We ran r2SCAN+rVV10 on Fr₂LiAmBr₆ (space group Fm-3m, no. 225) and found that its field gradient Vzz (Fr) is -0.63 ×10²¹ V/m², its field gradient's asymmetry (Fr) is 0.00, its field gradient Vzz (Li) is 0.00 ×10²¹ V/m², its field gradient Vzz (Br) is 9.52 ×10²¹ V/m², its field gradient's asymmetry (Br) is 0.15 and its quadrupole coupling size (Br) is 71.1 MHz.
We ran DFT (r2SCAN) on Ni9Al2Sb (space group P4/mmm) and found that its field gradient Vzz (Al) is -0.06 ×10²¹ V/m², its field gradient's asymmetry (Al) is 0.00, its quadrupole coupling size (Al) is 0.220 MHz, its highest NQR line (Al) is 0.066 MHz, its field gradient Vzz (Sb) is 6.02 ×10²¹ V/m² and its field gradient's asymmetry (Sb) is 0.00.
When SrRh4Sb2 (space group P42/mnm) is calculated with DFT (r2SCAN), the field gradient Vzz (Sr) is -3.46 ×10²¹ V/m², the field gradient's asymmetry (Sr) is 0.35, the quadrupole coupling size (Sr) is 25.5 MHz, the highest NQR line (Sr) is 4.21 MHz, the field gradient Vzz (Rh) is -2.16 ×10²¹ V/m² and the field gradient's asymmetry (Rh) is 0.87.
When NdCoAl₄ (space group Pmma, no. 51) is calculated with DFT (r2SCAN), the field gradient Vzz (Co) is -1.86 ×10²¹ V/m², the field gradient's asymmetry (Co) is 0.23, the quadrupole coupling size (Co) is 18.9 MHz and the highest NQR line (Co) is 4.03 MHz.